{"compound": "orthorhombic K₂Co₃S₄ (potassium cobalt sulfide)", "space_group": "Fmmm", "method": "r2SCAN", "formation energy [eV/atom]": -0.81}